Computed values

formula; space group; method; result
orthorhombic PbGa2O4; Pnma; DFT (PBEsol); total magnetic moment 0.00 μB/formula unit
monoclinic LaFeSiO5; C2/c; r2SCAN meta-GGA; total spin moment per formula unit 0.00 μB